tetragonal ZrSc₂N₃ in I4/mmm by r²SCAN => unit cell volume 139.0 Å³, number of atoms in the cell 12